CuAl (001) [C2/m] deposited on MgO (100) [Fm-3m] by r²SCAN+rVV10 (remark: this method failed a lab check: work of separation) -> work of separation (WoS) 0.879 J/m^2